First-principles data

When a (201) slab of orthorhombic As₄LaY₃ (Cmmm) (top layer As4LaY3, then As4LaY3) is calculated with r²SCAN+rVV10, the E_vac − EF is 3.92 eV.
When the (11-20) surface of TaNb2C2 (R-3m) (6.3 Å film) is calculated with HSEsol+SOC, the E_vac − EF is 3.41 eV.
We ran r²SCAN+rVV10 on a (10-11) slab of beta-Si₂Th and found that its E_vac − EF is 3.86 eV.
We ran r2SCAN on the (121) surface of ZrMnIr (Imma) and found that its E_vac − EF is 4.00 eV.
We ran r2SCAN on a (001) slab of orthorhombic Ca₃NPt (Pnma) and found that its E_vac − EF is 2.57 eV.
We ran PBEsol on a (116) slab of tetragonal AsMgPd (I4/mmm) and found that its E_vac − EF is 4.07 eV.
We ran r2SCAN on a (0001) slab of hexagonal Ge₃Hf₅ (P6₃/mcm) (top layer half a layer of Hf, then Hf₃Ge₃) and found that its E_vac − EF is 3.45 eV.
We ran r2SCAN on a (103) slab of tetragonal Fe₂ScSi₂ (I4/mmm) and found that its E_vac − EF is 4.14 eV.
When a (100) slab of tetragonal TaZn₈ (I4/mmm) (12.3 Å slab) is calculated with PBEsol, the E_vac − EF is 4.28 eV.
We ran mTASK on the (110) surface of Zr2Pd2AlSb (I-42d) (6.6 Å film) and found that its E_vac − EF is 3.28 eV.
When a (10-10) slab of hexagonal PdSnY (P-62m) (top layer half a layer of PdSnY, then Sn) is calculated with r2SCAN, the E_vac − EF is 3.97 eV.
We ran r2SCAN on a (10-11) slab of rhombohedral BiNi₂O₆Sn (R3) (top layer Bi, then O) and found that its E_vac − EF is 3.32 eV.
We ran r2SCAN on a (111) slab of orthorhombic MgPdSn (Pnma) and found that its E_vac − EF is 4.06 eV.
We ran r2SCAN on a (010) slab of orthorhombic AuTh (Cmcm) (top layer Th, then Au) and found that its E_vac − EF is 2.84 eV.
We ran r2SCAN on a (131) slab of monoclinic C₂NS₃Sc₆ (C2/m) (top layer 3 Sc, then C₂NS₃) and found that its E_vac − EF is 3.11 eV.
We ran HISS on a (110) slab of tetragonal AuRu₂Y₃ (P4/mmm) (7.2 Å slab) and found that its E_vac − EF is 3.67 eV.
When a (100) slab of body-centered cubic V (top layer V, then V) is calculated with r2SCAN, the E_vac − EF is 3.73 eV. In experiments on V (Im-3m), the work function is 4.11 eV (approximate, photoelectric threshold).
We ran r2SCAN on a (011) slab of orthorhombic BTaW₂ (Cmcm) and found that its E_vac − EF is 4.87 eV.
We ran r2SCAN on the (100) surface of ZrPtSi (Pnma) (ending in Zr over Pt) and found that its E_vac − EF is 2.76 eV.
When a (001) slab of tetragonal Ba₁₁In₆O₃ (I4/mcm) (top layer Ba₄O₃, then 2 Ba) is calculated with r2SCAN, the E_vac − EF is 2.03 eV.
When the (110) surface of ScTiFe4 (F-43m) (ending in half a plane of Fe over ScTiFe2) is calculated with r2SCAN, the E_vac − EF is 3.72 eV.
We ran r2SCAN on a (210) slab of cubic ordered Hf₀.₂₅Zr₀.₇₅N (Pm-3m) (top layer half a layer of Zr₂N₂, then HfZrN₂) and found that its E_vac − EF is 2.67 eV.
We ran r2SCAN on a (010) slab of orthorhombic P₇Th (P2₁2₁2₁) (top layer P, then half a layer of P and 3 P) and found that its E_vac − EF is 5.11 eV.
When the (010) surface of CaLaO4 (Cm) (4.0 Å film) is calculated with r2SCAN, the E_vac − EF is 4.73 eV.
We ran r2SCAN on a (111) slab of cubic Ir₂Si (Fm-3m) and found that its E_vac − EF is 5.21 eV.
When a (110) slab of tetragonal Mo₂O₆W (P4₂/mnm) is calculated with r2SCAN, the E_vac − EF is 4.98 eV.
When a (102) slab of orthorhombic BCoMo (Pnma) (spin-paired calculation) is calculated with r2SCAN, the E_vac − EF is 4.35 eV.
When a (110) slab of tetragonal C₄TaTi₄ (I4/m) (top layer Ta, then TiC) is calculated with r2SCAN, the E_vac − EF is 3.00 eV.
When the (11-20) surface of Ag3Al (P-6m2) (8.7 Å film) is calculated with HISS, the E_vac − EF is 4.24 eV.
We ran HSE06 on a (11-20) slab of rhombohedral BaCaGaIr (R3m) (6.5 Å slab) and found that its E_vac − EF is 2.69 eV.
When a (11-20) slab of rhombohedral Cu₃Ni₂Ru₂ (R3m) (3.9 Å slab) is calculated with PBEsol, the E_vac − EF is 4.55 eV.
When a (101) slab of tetragonal Ir₃MgV₂ (P4/mmm) (8.2 Å slab) is calculated with BLYP, the E_vac − EF is 3.58 eV.